Simulation summary

Calculations on orthorhombic BaPt (space group #63) with r2SCAN meta-GGA yield an elastic constant C44 of 22.2 GPa, an elastic constant C55 of 20.4 GPa and an elastic constant C66 of 17.8 GPa.
Calculations on monoclinic Nb2NiSe6 (space group #12) with r2SCAN+rVV10 yield an elastic constant C46 of -5.5 GPa.
With r2SCAN+rVV10, we obtain for Ba2CaGa2As4 (space group C2/m) an elastic constant C46 of 2.1 GPa.
With r2SCAN meta-GGA, we obtain for tetragonal MnRh6Sn (space group #123) an elastic constant C11 of 307 GPa, an elastic constant C12 of 176 GPa, an elastic constant C13 of 184 GPa, an elastic constant C33 of 305 GPa, an elastic constant C44 of 129 GPa and an elastic constant C66 of 130 GPa.
With r2SCAN meta-GGA, we obtain for tetragonal Hf2FePtBi2 (space group #122) an elastic constant C11 of 224 GPa, an elastic constant C12 of 94.5 GPa, an elastic constant C13 of 88.0 GPa, an elastic constant C33 of 229 GPa, an elastic constant C44 of 55.0 GPa and an elastic constant C66 of 48.5 GPa.
With r2SCAN meta-GGA, we obtain for orthorhombic Cu2Zn (space group #65) an elastic constant C11 of 170 GPa, an elastic constant C12 of 127 GPa, an elastic constant C13 of 131 GPa, an elastic constant C22 of 171 GPa, an elastic constant C23 of 130 GPa and an elastic constant C33 of 168 GPa.
Calculations on monoclinic V8C3N2 (space group #12) with r2SCAN meta-GGA yield an elastic constant C44 of 85.4 GPa, an elastic constant C55 of 108 GPa, an elastic constant C66 of 164 GPa, an elastic constant C15 of -6.5 GPa, an elastic constant C25 of 22.0 GPa and an elastic constant C35 of 0.8 GPa.
With r2SCAN meta-GGA, we obtain for C15 ZrFe2 an elastic constant C11 of 230 GPa, an elastic constant C12 of 86.3 GPa and an elastic constant C44 of 94.6 GPa.
With r2SCAN meta-GGA, we obtain for tetragonal HfTaGe (space group #129) an elastic constant C11 of 218 GPa, an elastic constant C12 of 194 GPa, an elastic constant C13 of 87.8 GPa, an elastic constant C33 of 337 GPa, an elastic constant C44 of 90.1 GPa and an elastic constant C66 of 169 GPa.
With r2SCAN meta-GGA, we obtain for monoclinic Ag2Au6In (space group #12) an elastic constant C46 of -4.1 GPa.
Calculations on Y6CSe3S2 (space group C2/m) with r2SCAN meta-GGA yield an elastic constant C11 of 165 GPa, an elastic constant C12 of 45.0 GPa, an elastic constant C13 of 60.7 GPa, an elastic constant C22 of 165 GPa, an elastic constant C23 of 59.7 GPa and an elastic constant C33 of 152 GPa.
With r2SCAN meta-GGA, we obtain for Ba3SrSn4O12 (space group Pmmm) an elastic constant C11 of 290 GPa, an elastic constant C12 of 93.3 GPa, an elastic constant C13 of 93.5 GPa, an elastic constant C22 of 297 GPa, an elastic constant C23 of 93.6 GPa and an elastic constant C33 of 296 GPa.
With r2SCAN meta-GGA, we obtain for monoclinic MgCu5 (space group #12) an elastic constant C44 of 81.4 GPa, an elastic constant C55 of 44.3 GPa, an elastic constant C66 of 75.9 GPa, an elastic constant C15 of 29.5 GPa, an elastic constant C25 of 2.2 GPa and an elastic constant C35 of -27.2 GPa.
With r2SCAN meta-GGA, we obtain for ScRuGe (space group P-62m) an elastic constant C11 of 291 GPa, an elastic constant C12 of 107 GPa, an elastic constant C13 of 114 GPa, an elastic constant C33 of 201 GPa and an elastic constant C44 of 113 GPa.
Calculations on orthorhombic NiGeS (space group #29) with r2SCAN meta-GGA yield an elastic constant C11 of 273 GPa, an elastic constant C12 of 53.2 GPa, an elastic constant C13 of 51.4 GPa, an elastic constant C22 of 280 GPa, an elastic constant C23 of 44.4 GPa and an elastic constant C33 of 280 GPa.
With r2SCAN meta-GGA, we obtain for hexagonal ScAuZn4 (space group #191) an elastic constant C11 of 191 GPa, an elastic constant C12 of 71.3 GPa, an elastic constant C13 of 62.1 GPa, an elastic constant C33 of 160 GPa and an elastic constant C44 of 24.5 GPa.
Calculations on triclinic Na2Co5Mo4O16Cl4 (space group #2) with r2SCAN+U yield an elastic constant C24 of 0.1 GPa, an elastic constant C25 of -2.8 GPa, an elastic constant C26 of 3.1 GPa, an elastic constant C34 of -3.5 GPa, an elastic constant C35 of -4.4 GPa and an elastic constant C36 of -1.7 GPa.
With r2SCAN meta-GGA, we obtain for orthorhombic ordered ScGa1.5Al0.5 (space group #69) an elastic constant C44 of 67.2 GPa, an elastic constant C55 of 74.0 GPa and an elastic constant C66 of 75.5 GPa.
Calculations on D019 Zr3Al with r2SCAN meta-GGA yield an elastic constant C11 of 159 GPa, an elastic constant C12 of 84.0 GPa, an elastic constant C13 of 60.8 GPa, an elastic constant C33 of 185 GPa and an elastic constant C44 of 55.7 GPa.
Calculations on orthorhombic CaPtAg (space group #74) with r2SCAN meta-GGA yield an elastic constant C11 of 150 GPa, an elastic constant C12 of 59.5 GPa, an elastic constant C13 of 89.2 GPa, an elastic constant C22 of 176 GPa, an elastic constant C23 of 76.4 GPa and an elastic constant C33 of 142 GPa.
Calculations on monoclinic ordered Sr0.25Ca0.75MnO3 (space group #6) with r2SCAN+U yield an elastic constant C46 of 0.1 GPa.
With r2SCAN meta-GGA, we obtain for triclinic FeGe4P4 (space group #1) an elastic constant C11 of 195 GPa, an elastic constant C12 of 50.6 GPa, an elastic constant C13 of 66.3 GPa, an elastic constant C22 of 217 GPa, an elastic constant C23 of 38.8 GPa and an elastic constant C33 of 206 GPa.
With r2SCAN meta-GGA, we obtain for rhombohedral Y8P3NSe4 (space group #166) an elastic constant C11 of 172 GPa, an elastic constant C12 of 44.3 GPa, an elastic constant C13 of 58.2 GPa, an elastic constant C33 of 152 GPa, an elastic constant C44 of 73.0 GPa and an elastic constant C14 of -20.4 GPa.
Calculations on monoclinic Ba3Au4Ge2 (space group #12) with r2SCAN meta-GGA yield an elastic constant C46 of -1.4 GPa.